| formula | symmetry | theory | heat of formation [eV atom⁻¹] |
|---|---|---|---|
| Hg2SiS4 | I-42m, no. 121 | DFT (r2SCAN) | -0.45 |